DFT results

1. PdK2I4 [#139]: DFT-HSE06 calculated E_gap 1.67 eV
2. T′-CuLa2O4 [#139], under biaxial strain of +1% in the (110) plane: DFT-HSE06 calculated E_gap 0.00 eV